DFT results

orthorhombic Rh<sub>3</sub>IrW<sub>2</sub>O<sub>12</sub> (Cmm2)
functional: r2SCAN+U
magnetic moment: 0.00 μB/formula unit

hexagonal europium(II) carbonate (EuCO<sub>3</sub>) (P6<sub>3</sub>mc)
functional: r2SCAN+rVV10
magnetic moment: 7.0 μB/formula unit

trigonal Ba<sub>2</sub>BiAlO<sub>6</sub> (P-3m1)
functional: r2SCAN
magnetic moment: 0.00 μB/formula unit

RaHfO3 (Pm-3m)
functional: HSE06
magnetic moment: 0.00 μB/formula unit

Fe2C (Pnnm)
functional: r2SCAN
magnetic moment: 3.66 μB/formula unit

Zr3Al2Ge (Cmcm)
functional: r2SCAN
magnetic moment: 0.00 μB/formula unit

tetragonal Fe<sub>2</sub>Si<sub>3</sub> (P-4c2)
functional: r2SCAN
magnetic moment: 0.00 μB/formula unit

tetragonal Ta<sub>3</sub>Mn<sub>2</sub>Rh (P4/mmm)
functional: r2SCAN
magnetic moment: 0.00 μB/formula unit